Calculated properties

* HfSiV (P4/nmm): DFT-r2SCAN unit cell volume (6 atoms) 95.02 Å³, volume per atom 15.84 Å³
* Ge$_2$N$_4$Zr (Pm): DFT-r2SCAN unit cell volume 791.9 Å³, number of atoms in the cell 63, volume per atom 12.57 Å³
* ordered Hf$_{0.5}$Zr$_{0.5}$Se$_2$ (P2/m): rev-vdW-DF2 unit cell volume 154.8 Å³, number of atoms in the cell 6
* Sc5GaN6 (Pmmm): DFT-PBEsol unit cell volume 130.7 Å³, number of atoms in the cell 12, volume per atom 10.89 Å³
* LuCoB4 (Pbam): DFT-r2SCAN unit cell volume (Z = 4) 216.2 Å³, volume per atom 9.010 Å³
* F$_5$Fr$_2$Zn (P4/mmm): TM unit cell volume 175.1 Å³, number of atoms in the cell 8
* HfZr2C3 (P-3m1): DFT-r2SCAN unit cell volume 77.26 Å³, number of formula units Z 1
* AuCl$_2$HRb$_4$ (P2/m): MACE-MPA-0 (machine-learned potential) unit cell volume 295.3 Å³, number of formula units Z 1
* Al$_3$GeSi$_2$Sr$_3$Zn$_6$ (C2): DFT-PBEsol unit cell volume 578.5 Å³, number of formula units Z 2
* ordered GaP$_{0.5}$Sb$_{0.5}$ (R3m): PET-OMAD-S+D3(BJ) (machine-learned potential) unit cell volume (hexagonal axes) 559.2 Å³, number of atoms in the cell 24
* Sc2ZrRh (P4/mmm): DFT-r2SCAN unit cell volume (Z = 1) 80.72 Å³
* ordered InP$_{0.5}$As$_{0.5}$ (P$\bar{4}$m2): PET-OMAD-S+D3(BJ) (machine-learned potential) unit cell volume 104.0 Å³, number of atoms in the cell 4
* orthorhombic CdO$_3$Ti (Pnma): PET-OMAD-S (machine-learned potential) unit cell volume (20 atoms) 217.8 Å³, volume per atom 10.89 Å³
* Cd$_2$RuZn$_4$ (I4/mmm): DFT-PBEsol unit cell volume (14 atoms) 231.5 Å³
* As$_2$Ni$_2$Sr (I4/mmm): DFT-PBE unit cell volume (Z = 2) 182.5 Å³
* CNS$_2$Ti$_4$ (P$\bar{3}$m1): DFT-r2SCAN unit cell volume 98.48 Å³, number of formula units Z 1